We ran r2SCAN on Cu<sub>4</sub>Te<sub>5</sub>O<sub>12</sub>Cl<sub>4</sub> (P4/n, #85) and found that its elastic constant (C16) is -0.1 GPa.

We ran r2SCAN+rVV10 shifted to the HSE06 gap on CsSrTmBr<sub>6</sub> (P312, #149) and found that its refractive index at long wavelengths is 1.68, its electronic permittivity is 2.84, its refractive index at 589 nm is 1.71, its birefringence at long wavelengths is 0.007, its birefringence at 589 nm is 0.008 and its Abbe number is 34.

When LaAg<sub>2</sub>SnGe (I4mm, #107) is calculated with r2SCAN, the field gradient Vzz (Sn) is 8.30 ×10²¹ V/m², the field gradient's asymmetry (Sn) is 0.00, the field gradient Vzz (Ge) is 7.10 ×10²¹ V/m², the field gradient's asymmetry (Ge) is 0.00, the quadrupole coupling size (Ge) is 33.7 MHz and the highest NQR line (Ge) is 5.61 MHz.

We ran r2SCAN on Ti4ZnSnN2 (P-6m2) (remark: metallic, and in good metals electrons carry most of the heat) and found that its bulk over shear modulus is 1.61, its longitudinal sound speed is 6.75 km/s, its transverse sound speed is 3.93 km/s, its mean sound speed is 4.36 km/s, its Debye temperature is 544 K and its minimum lattice thermal conductivity is 1.4 W/(m K).

We ran r2SCAN on Cr<sub>2</sub>PdPt<sub>6</sub> (C2/m, #12) and found that its calculated band gap is 0.00 eV.

We ran r2SCAN on Ba<sub>2</sub>CaSi<sub>4</sub>B<sub>2</sub>O<sub>14</sub> (I-42m, #121) and found that its electron Frohlich coupling is 2.94, its electron polaron binding is 176 meV, its electron polaron mass is 1.0 m_e and its mean longitudinal polar phonon is 57 meV.

When CaSnC<sub>2</sub>O<sub>6</sub> (R-3, #148) is calculated with PBEsol, the median energy of the optical transitions is 7.142 eV.

When Nb<sub>4</sub>Mo<sub>2</sub>Co<sub>7</sub> (R3m, #160) (+1.2% (0001) biaxial strain) is calculated with PBEsol, the net moment is 0.11 μB per atom.

We ran r2SCAN on LaNi2SbAs (P4/nmm) and found that its plasma frequency is 3.57 eV, its rms Fermi velocity is 5.10 ×10⁵ m/s, its resistivity times mean free path is 20.6 ×10⁻¹⁶ Ω m², its lowest plasma frequency is 2.34 eV, its highest plasma frequency is 4.04 eV and its resistivity times mean free path along best axis is 15.9 ×10⁻¹⁶ Ω m².

When cesium triiodogermanate (R3m, #160) is calculated with HSE06+D3, the energy of formation is -0.93 eV per atom.

We ran r2SCAN on YAg<sub>2</sub>BiSe<sub>4</sub> (P2/m, #10) and found that its electron density of states mass is 0.29 m_e, its effective density of conduction states at 300 K is 4e+18 per cm³, its distance to the next conduction band is 1.16 eV, its hole mass is 0.25 m_e, its hole density of states mass is 0.34 m_e and its effective density of valence states at 300 K is 5e+18 per cm³.

When ErNi4Cd (F-43m) is calculated with r2SCAN, the bulk modulus is 150 GPa.

When Nd4Ni3O8 (I4/mmm) is calculated with r2SCAN+U shifted to the HSE06 gap, the onset of direct absorption at 10 per μm is 1.84 eV and the efficiency of an ideal solar cell 0.5 μm thick by direct absorption is 20.1 %.

We ran r2SCAN+rVV10 on Na<sub>2</sub>Y<sub>2</sub>NpSe<sub>6</sub> (C2/m, #12) and found that its energy above hull is 35 meV/atom, its cohesive energy is 4.78 eV/atom, its density is 5.16 g/cm³ and its formation energy with spin-orbit coupling is -1.860 eV/atom.

We ran r2SCAN on Sr3B2N4 (Pm-3m) and found that its static permittivity is 14.4.

When InAl2PBi2 (P3m1) is calculated with PET-MAD-S 1.6 (machine-learned potential) (remark: metallic, and in good metals electrons carry most of the heat; the lattice part leaves out scattering by electrons, so may be too high), the lowest optical phonon at the zone centre (negative if imaginary) is 31.98 cm⁻¹, the mean lattice thermal conductivity at 300 K is 5.453 W/(m K), the lattice thermal conductivity across the c axis at 300 K is 5.980 W/(m K), the lattice thermal conductivity along the c axis at 300 K is 4.399 W/(m K) and the mean lattice thermal conductivity at 300 K with a single isotope of each element is 5.454 W/(m K).

When MnAl31O47F (P1) is calculated with HSE06, the calculated band gap is 4.66 eV.

When Ba<sub>2</sub>CaReO<sub>6</sub> (P-1, #2) is calculated with PBEsol+U, the static permittivity is 29.4.

When gamma-molybdenum monocarbide is calculated with r2SCAN, the superconducting temperature at other mu star (0.10) is 0.00 K and the superconducting temperature at other mu star (0.16) is 0.00 K.

When Nb<sub>2</sub>Se<sub>3</sub> (P2<sub>1</sub>/m, #11) is calculated with r2SCAN, the mean interband ε2 from 800 to 2500 nm is 16.

We ran r2SCAN+rVV10 on I41/amd Sn(100) on Pm-3m NbRh3(100) and found that its work of separation is 3.71 J/m², its shortest distance across is 2.59 Å and its contact potential is -0.577 eV.

We ran r2SCAN on a (10-10)-oriented surface of delta2-molybdenum mononitride (terminated by N over 2 Mo) and found that its work function is 4.29 eV. Experiment gives MoN (phase not stated) a work function of 5.33 eV (capacitor top electrode material).

We ran r2SCAN+rVV10 with HSE06 band edges on the LaH<sub>2</sub>(110) (Fm-3m)/BaSrTi<sub>2</sub>O<sub>6</sub>(100) (I4mm) [perovskite (110)] interface (remark: this method failed a lab check: a barrier's change between two metals on one substrate) and found that its electron barrier is 0.03 eV and its hole barrier is 3.27 eV.

When a sheet of GaAlSeS (P-3m1) (1 layer) is calculated with HSE06+BSE, the binding energy of the lowest direct exciton is 0.751 eV and the energy of the lowest bright exciton is 2.704 eV.